With r²SCAN, we obtain for monoclinic CsNbP2O8 (space group P21/m, No. 11) a magnetic moment per formula unit of 0.00 μB.
Calculations on triclinic Nb2TiHfLa4O6N6 (space group P1, No. 1) with r²SCAN yield a total magnetic moment of 0.00 μB/formula unit.
Calculations on monoclinic scandium molybdenum oxide Sc2MoO5 (space group P21/c, No. 14) with r²SCAN yield a net moment of 0.00 μB/formula unit.
Calculations on LaIrO3 (space group Pnma) with r2SCANh yield a total spin moment of 0.00 μB per formula unit.
Calculations on orthorhombic ytterbium silver antimonide YbAgSb (space group Pnma, No. 62) with PBE yield a net moment of 0.00 μB/formula unit.
With PBEsol, we obtain for orthorhombic TiMgPBr (space group Pmm2, No. 25) (remark: another spin order may be lower) a total spin moment of 1.89 μB/formula unit.
Calculations on monoclinic Hf4CN2 (space group C2/m, No. 12) with r²SCAN yield a magnetic moment per formula unit of 0.00 μB.
With r²SCAN, we obtain for Ti2NiPt (space group Pmm2) (remark: the magnetic order is undecided) a net magnetic moment of 0.00 μB per formula unit.